DFT results

Compound & Space group & System & Theory & Remark & Result \\
\hline
AlF$_{6}$KNa$_{2}$ & R3 & - & a learned potential, harmonic, at constant volume, without any electrons' part, on a structure that the potential relaxed and DFT didn't & - & harmonic phonon heat capacity at 298 K calculated with a machine-learned potential 209 J/(mol K) \\
As$_{2}$HfMn$_{4}$ & P4$_{2}$/mnm & - & PBEsol+DMFT & - & electronic heat capacity coefficient 36.176 mJ/(mol K²) \\
CrO$_{6}$TaZr & P4$_{2}$nm & - & r2SCAN+U & - & 50 K vibrational entropy 9.0 J/(mol K); 100 K vibrational entropy 35.1 J/(mol K); 200 K vibrational entropy 99.9 J/(mol K); 298 K vibrational entropy 159.3 J/(mol K); 600 K vibrational entropy 291.6 J/(mol K); 1000 K vibrational entropy 400.5 J/(mol K) \\
Ag$_{3}$Bi$_{2}$Sr & C2/m & - & r2SCAN+rVV10 & - & hull distance 74 meV atom⁻¹; cohesion energy 3.05 eV atom⁻¹; DOS(E$_{F}$) 0.26 per eV per atom; unrenormalized Sommerfeld coefficient γ$_{0}$ 3.72 mJ/(mol K²); crystallographic density D$_{x}$ 9.14 g/cc; heat of formation with spin-orbit effects included -0.272 eV atom⁻¹ \\
BiCu$_{3}$S$_{4}$ & Pmn2$_{1}$ & - & r2SCAN & - & isochoric heat capacity C$_{V}$ at T = 50 K 64.0 J/(mol K); isochoric heat capacity C$_{V}$ at T = 100 K 120.8 J/(mol K); isochoric heat capacity C$_{V}$ at T = 200 K 170.4 J/(mol K); isochoric heat capacity C$_{V}$ at T = 298 K 185.6 J/(mol K); isochoric heat capacity C$_{V}$ at T = 600 K 196.0 J/(mol K); isochoric heat capacity C$_{V}$ at T = 1000 K 198.4 J/(mol K) \\
As$_{2}$Ni$_{4}$Zr & P4$_{2}$/mnm & - & r2SCAN & - & hull distance 0.0 meV atom⁻¹; cohesion energy 4.86 eV atom⁻¹; DOS(E$_{F}$) 0.74 per eV per atom; unrenormalized Sommerfeld coefficient γ$_{0}$ 12.18 mJ/(mol K²); crystallographic density D$_{x}$ 8.58 g/cc \\
Sn5Se6 & C2/m & - & r2SCAN+rVV10 & - & 50 K vibrational entropy 94 J/(mol K); 100 K vibrational entropy 230 J/(mol K); 200 K vibrational entropy 404 J/(mol K); 298 K vibrational entropy 510 J/(mol K); 600 K vibrational entropy 700 J/(mol K); 1000 K vibrational entropy 839 J/(mol K) \\
AgAuNb2Se4 & P-3m1 & - & r2SCAN & - & hull distance 80 meV atom⁻¹; cohesion energy 4.35 eV atom⁻¹; DOS(E$_{F}$) 0.13 per eV per atom; unrenormalized Sommerfeld coefficient γ$_{0}$ 2.40 mJ/(mol K²); crystallographic density D$_{x}$ 7.75 g/cc; heat of formation with spin-orbit effects included -0.686 eV atom⁻¹ \\
LuNi$_{4}$Sn & F-43m & - & PBEsol+DMFT & - & electronic heat capacity coefficient 13.542 mJ/(mol K²) \\
Mg2GeS4 & I-42m & - & r2SCAN & - & 50 K vibrational entropy 19.6 J/(mol K); 100 K vibrational entropy 58.8 J/(mol K); 200 K vibrational entropy 133.7 J/(mol K); 298 K vibrational entropy 190.4 J/(mol K); 600 K vibrational entropy 304.5 J/(mol K); 1000 K vibrational entropy 391.3 J/(mol K) \\
HfZr9Al2 & P4/mmm & - & r2SCAN & - & hull distance 43 meV atom⁻¹; cohesion energy 5.57 eV atom⁻¹; DOS(E$_{F}$) 0.95 per eV per atom; unrenormalized Sommerfeld coefficient γ$_{0}$ 26.9 mJ/(mol K²); crystallographic density D$_{x}$ 6.70 g/cc; heat of formation with spin-orbit effects included -0.172 eV atom⁻¹ \\
CrCs$_{3}$Se$_{4}$ & Aem2 & - & r2SCAN+rVV10 & - & hull distance 96 meV atom⁻¹; cohesion energy 3.15 eV atom⁻¹; DOS(E$_{F}$) 0.61 per eV per atom; unrenormalized Sommerfeld coefficient γ$_{0}$ 11.60 mJ/(mol K²); crystallographic density D$_{x}$ 4.25 g/cc \\
Fe$_{8}$MgZr$_{3}$ & R3m & - & r2SCAN & - & hull distance 27 meV atom⁻¹; cohesion energy 4.80 eV atom⁻¹; DOS(E$_{F}$) 0.49 per eV per atom; unrenormalized Sommerfeld coefficient γ$_{0}$ 13.9 mJ/(mol K²); crystallographic density D$_{x}$ 7.06 g/cc \\
Sc2NiAl4Ge2 & I4/mmm & - & PBEsol+DMFT & - & electronic heat capacity coefficient 7.398 mJ/(mol K²) \\
Au$_{3}$Y$_{2}$Zn$_{2}$ & Cmcm & - & r2SCAN & - & hull distance 42 meV atom⁻¹; cohesion energy 3.76 eV atom⁻¹; DOS(E$_{F}$) 0.51 per eV per atom; unrenormalized Sommerfeld coefficient γ$_{0}$ 8.40 mJ/(mol K²); crystallographic density D$_{x}$ 10.36 g/cc; heat of formation with spin-orbit effects included -0.725 eV atom⁻¹ \\
CoFeLa$_{2}$O$_{6}$ & R-3 & - & r2SCAN+U & - & 50 K vibrational entropy 14 J/(mol K); 100 K vibrational entropy 53 J/(mol K); 200 K vibrational entropy 138 J/(mol K); 298 K vibrational entropy 211 J/(mol K); 600 K vibrational entropy 364 J/(mol K); 1000 K vibrational entropy 487 J/(mol K) \\
AsRuSr & P4/nmm & - & PBEsol+DMFT & - & electronic heat capacity coefficient 5.322 mJ/(mol K²) \\
PrPtSn & P-62m & - & r2SCAN & 4f levels left out & hull distance 0.0 meV atom⁻¹; DOS(E$_{F}$) 0.29 per eV per atom; unrenormalized Sommerfeld coefficient γ$_{0}$ 2.04 mJ/(mol K²); crystallographic density D$_{x}$ 10.77 g/cc; heat of formation with spin-orbit effects included -1.102 eV atom⁻¹ \\
non-crystalline Ni–Ti (50 at.% Ni and 50 at.% Ti) & - & - & r2SCAN & a learned potential made the glass & Fermi-level density of states 0.87 per eV per atom; γ$_{band}$ 2.5 ×10⁻⁴ k_B/K per atom \\
Al$_{2}$Au$_{2}$CaMg & P-3m1 & - & r2SCAN & - & hull distance 19 meV atom⁻¹; cohesion energy 3.59 eV atom⁻¹; DOS(E$_{F}$) 0.33 per eV per atom; unrenormalized Sommerfeld coefficient γ$_{0}$ 4.62 mJ/(mol K²); crystallographic density D$_{x}$ 7.00 g/cc; heat of formation with spin-orbit effects included -0.648 eV atom⁻¹ \\
Sc4IrNi2Zn & R-3m & -1.5% uniaxial strain along [1-100] & PBEsol+DMFT & - & electronic heat capacity coefficient 14.096 mJ/(mol K²) \\
Mo$_{2}$NO$_{5}$Sr$_{2}$ & P4/mmm & - & PBEsol+DMFT & - & electronic heat capacity coefficient 8.35 mJ/(mol K²) \\
AuCuRh$_{2}$Sc$_{4}$ & R-3m & - & r2SCAN & - & hull distance 44 meV atom⁻¹; cohesion energy 5.07 eV atom⁻¹; DOS(E$_{F}$) 0.56 per eV per atom; unrenormalized Sommerfeld coefficient γ$_{0}$ 10.56 mJ/(mol K²); crystallographic density D$_{x}$ 7.72 g/cc; heat of formation with spin-orbit effects included -0.791 eV atom⁻¹ \\
Y5Al2As & I4/mcm & - & r2SCAN & - & hull distance 90 meV atom⁻¹; cohesion energy 4.45 eV atom⁻¹; DOS(E$_{F}$) 0.77 per eV per atom; unrenormalized Sommerfeld coefficient γ$_{0}$ 14.48 mJ/(mol K²); crystallographic density D$_{x}$ 4.65 g/cc \\